Simulation summary

Sr3Ca2Ge3 (I4cm) was studied in r2SCAN, where its unit cell volume (32 atoms) equals 980.5 Å³.
LaPaN2Se (I4mm) was studied in r2SCAN+rVV10, where its cell volume V equals 193.1 Å³ and its number of formula units Z equals 2.
Within r2SCAN+rVV10, Cs6TcP4 (P63mc) is found to have a cell volume V (Z = 2) of 848.5 Å³ and a volume per atom of 38.57 Å³.
KPt3Cu2 (P6/mmm) was studied in r2SCAN, where its unit cell volume (6 atoms) equals 103.8 Å³ and its volume per atom equals 17.30 Å³.
ZrGeSiO6 (P2) was studied in SevenNet-0 (machine-learned potential), where its unit cell volume equals 169.0 Å³, its number of atoms in the cell equals 9 and its volume per atom equals 18.78 Å³.
Within SG4, LaCu2In3 (P6/mmm) is found to have a volume of the conventional unit cell (6 atoms) of 125.0 Å³.
Within r2SCAN, Na2CeAg2S4 (C2/m) is found to have a unit cell volume of 403.6 Å³ and a number of formula units Z of 2.
In4AlN5 (I-4m2) was studied in PET-MAD-S 1.6 (machine-learned potential), where its unit cell volume equals 288.1 Å³, its number of atoms in the cell equals 20 and its volume per atom equals 14.41 Å³.
Within r2SCAN, Li2UN2 (P-3m1) is found to have a unit-cell volume (5 atoms) of 58.65 Å³ and a volume per atom of 11.73 Å³.
Within GFN1-xTB (tight binding), ZrSe3 (Cmcm) is found to have a cell volume V (16 atoms) of 354.2 Å³.
LaIrAs (I41md) was studied in PBEsol, where its volume of the conventional unit cell equals 258.7 Å³ and its number of atoms in the cell equals 12.
SnTe3 (P4/mmm) was studied in HSE06, where its volume of the unit cell (Z = 1) equals 127.3 Å³.